Computed values

Crystal  Space group  Functional  Result
CdMg<sub>4</sub>STe<sub>4</sub>  Imm2, #44  SG4  cell volume (20 atoms) 621.4 Å³
YZrNbN<sub>3</sub>  P3m1, #156  r2SCAN+rVV10  volume of the unit cell 73.02 Å³; number of formula units Z 1
BaPt<sub>2</sub>Zn<sub>2</sub>  I4/mmm, #139  HISS  cell volume V (Z = 2) 211.3 Å³
PbMnO<sub>3</sub>  P6<sub>3</sub>/mmc, #194  GGA-PBE  volume of the unit cell (10 atoms) 131.5 Å³; volume per atom 13.15 Å³